Calculated properties

## CeCm4O10 [I4/mmm]
DFT (r2SCAN) results
sizes of spin moments (with spin-orbit coupling, Cm): 5.67 μB
sizes of spin moments (with spin-orbit coupling, O): 0.13 μB
net spin moment (with spin-orbit coupling): 23.29 μB per formula unit

## GdBiCu2O2Se2 [P4mm]
DFT (r2SCAN) results
sizes of spin moments (with spin-orbit coupling, Gd): 6.83 μB

## Co3NiSb12 [R-3]
DFT (r2SCAN) results
sizes of spin moments (with spin-orbit coupling, Co): 0.23 μB
net spin moment (with spin-orbit coupling): 0.73 μB per formula unit

## Fe4PdPt3 [Pmmm]
DFT (r2SCAN) results
sizes of spin moments (with spin-orbit coupling, Fe): 3.28 μB
sizes of spin moments (with spin-orbit coupling, Pd): 0.37 μB
sizes of spin moments (with spin-orbit coupling, Pt): 0.41 μB
net spin moment (with spin-orbit coupling): 14.20 μB per formula unit